{"compound": "AgPdF6", "space_group": "Cc", "method": "DFT-HSE06", "ε_∞": 3.66, "refractive index": 1.91, "birefringence δ": 0.116, "reflectivity below the band gap": 0.098, "electronic polarizability volume [Å³ per formula unit]": 11.8}
{"compound": "struvite-type TlMgAsO4·6H2O", "method": "r2SCAN and r2SCAN+rVV10", "remark": "has imaginary modes", "ε_∞": 2.63, "refractive index": 1.62, "birefringence δ": 0.009, "reflectivity below the band gap": 0.056, "electronic polarizability volume [Å³ per formula unit]": 20.1, "ω_LO,max [cm⁻¹]": 3539}
{"compound": "Ni2O(BO3)", "space_group": "Pnma", "method": "DFT-HSE06", "ε_∞": 6.84, "refractive index": 2.61, "birefringence δ": 0.629, "reflectivity below the band gap": 0.200, "electronic polarizability volume [Å³ per formula unit]": 10.0}
{"compound": "SmBi2TiNbO9", "space_group": "P21", "method": "HSEsol", "ε_∞": 5.28, "frequency of the lowest Γ-point optical mode [cm⁻¹]": 40, "wavenumber of the highest vibrational mode at the Brillouin zone center with TO–LO splitting [cm⁻¹]": 869}
{"compound": "Zn2P2S6", "space_group": "C2/m", "method": "r2SCAN and r2SCAN+rVV10", "ε_∞": 6.04, "ionic permittivity": 7.38, "refractive index": 2.46, "birefringence δ": 0.557, "reflectivity below the band gap": 0.178, "electronic polarizability volume [Å³ per formula unit]": 29.6}
{"compound": "YO(NO3)", "space_group": "Pcca", "method": "DFT-HSE06", "ε_∞": 3.17, "refractive index": 1.78, "birefringence δ": 0.058, "reflectivity below the band gap": 0.079, "electronic polarizability volume [Å³ per formula unit]": 6.83}
{"compound": "BaLa2(Te3O8)(TeO3)2", "space_group": "C2/c", "method": "DFT-r2SCAN", "ε_∞": 4.04, "ionic permittivity": 16.4, "refractive index": 2.01, "birefringence δ": 0.118, "reflectivity below the band gap": 0.112, "electronic polarizability volume [Å³ per formula unit]": 44.1}
{"compound": "Ag7PS6", "space_group": "P213", "method": "DFT-HSE06", "ε_∞": 6.53, "refractive index": 2.56, "birefringence δ": 0.000, "reflectivity below the band gap": 0.192, "electronic polarizability volume [Å³ per formula unit]": 43.9}
{"compound": "MgCr2Sb2(PO4)4", "space_group": "P-1", "method": "DFT-HSE06", "ε_∞": 3.00, "refractive index": 1.73, "birefringence δ": 0.098, "reflectivity below the band gap": 0.072, "electronic polarizability volume [Å³ per formula unit]": 32.6}
{"compound": "Ba2Fe(BO3)2", "space_group": "P-1", "method": "r2SCAN+U and HSE06", "ε_∞": 3.34, "ionic permittivity": 8.32, "refractive index": 1.83, "birefringence δ": 0.110, "reflectivity below the band gap": 0.086, "electronic polarizability volume [Å³ per formula unit]": 14.8}
{"compound": "VIrSn", "space_group": "F-43m", "method": "DFT-r2SCAN", "ε_∞": 27.5, "ionic permittivity": 16.5, "refractive index": 5.25, "birefringence δ": 0.000, "reflectivity below the band gap": 0.462, "electronic polarizability volume [Å³ per formula unit]": 11.9}
{"compound": "BaCaV2O7", "space_group": "Pnma", "method": "DFT-HSE06", "ε_∞": 3.31, "refractive index": 1.82, "birefringence δ": 0.044, "reflectivity below the band gap": 0.084, "electronic polarizability volume [Å³ per formula unit]": 17.2}